Calculated properties

HSE06@PBE predicts that LiBGeO4 in #82 ((001) plane strained biaxially by -0.8%) has a calculated smallest direct gap of 6.972 eV.
r²SCAN+rVV10 gives KLi2As in Pmmn a density of 2.32 g/cm³ and a cohesive energy of 2.52 eV/atom.